DFT results

DFT (LDA) predicts that In2Ga2AlSb5 (R3m) has a unit cell volume (hexagonal axes) of 908.4 Å³ and a number of formula units Z of 3.
DFT-r2SCAN gives Pb4SSe2Te (#65) a unit cell volume of 480.0 Å³, a number of formula units Z of 2 and a volume per atom of 30.00 Å³.
DFT-PBEsol gives Ti2V3Mo2 (#12) a unit cell volume (14 atoms) of 201.8 Å³.
DFT-PBE gives Ag2PAs2Br (Pmn21) a unit cell volume (12 atoms) of 310.5 Å³.